According to r2SCAN+rVV10, a neutral Co vacancy defect (next to 10 Co and 2 Pt) in Co8Pt (space group I4/mmm, no. 139) (27-atom cell) has a D(E) averaged from about 0.4 eV below to about 0.4 eV above E_F of 0.784 states/eV per atom, a spin polarization near E_F of -63.66 %, a total spin moment per cell of 45.1 μ_B and a largest local magnetic moment (spin contribution) of 2.072 μ_B.
According to r2SCAN-L, Pt substituting for Pd (4-fold site) in Y2Pd3AgAl4 (space group C222) (1 in 9) has a D(E) averaged from about 0.4 eV below to about 0.4 eV above E_F of 0.603 states/eV per atom.
According to DFT (PBEsol), Ta5Al6 (space group Cmmm, no. 65) has a D(E) averaged from about 0.4 eV below to about 0.4 eV above E_F of 0.513 states/eV per atom.
According to DFT (PBEsol), S substituting for O (site 3 of 3) in Ca6O5F (space group C2/m) (1 in 15) has a D(E) averaged from about 0.4 eV below to about 0.4 eV above E_F of 0.198 states/eV per atom.
According to hybrid DFT (HSE06), Sr2PtAuIn12 (space group I4/mmm, no. 139) has a D(E) averaged from about 0.4 eV below to about 0.4 eV above E_F of 0.276 states/eV per atom.
At the DFT (PBEsol) level, neutral interstitial F in Sn6GeSi5 (space group Pm, no. 6) (24-atom cell) shows a D(E) averaged from about 0.4 eV below to about 0.4 eV above E_F of 0.190 states/eV per atom.
According to DFT (PBEsol), Ni7SiAl8 (space group I4/mmm, no. 139) (close pair) has a D(E) averaged from about 0.4 eV below to about 0.4 eV above E_F of 0.333 states/eV per atom and a defect–defect interaction energy (negative if attractive) of 0.080 eV.
At the r2SCAN-L level, a neutral Se vacancy defect (site 5 of 5) in NbMo3S3Se5 (space group Cm, no. 8) (24-atom cell) shows a D(E) averaged from about 0.4 eV below to about 0.4 eV above E_F of 0.421 states/eV per atom.
At the DFT (PBEsol) level, CoRu2Cu (space group P4/mmm, no. 123) shows a D(E) averaged from about 0.4 eV below to about 0.4 eV above E_F of 1.240 states/eV per atom, a spin polarization near E_F of -7.96 % and a largest local magnetic moment (spin contribution) of 0.678 μ_B.
At the DFT (PBEsol) level, HfPtCo2Ni2 (space group Imm2, no. 44) (1 + 1 superlattice) shows a D(E) averaged from about 0.4 eV below to about 0.4 eV above E_F of 1.249 states/eV per atom, a spin polarization near E_F of -50.98 % and a largest local magnetic moment (spin contribution) of 1.305 μ_B.
According to HSE06+D3(BJ), substitutional Ca on the Sb site (site 1 of 3) in delta-Sb2Te (1 in 24) has a D(E) averaged from about 0.4 eV below to about 0.4 eV above E_F of 0.157 states/eV per atom.
At the DFT (r2SCAN) level, substitutional Pd on the Au site in Sc2AuAl3 (space group R-3m, no. 166) (1 in 8) shows a D(E) averaged from about 0.4 eV below to about 0.4 eV above E_F of 0.656 states/eV per atom.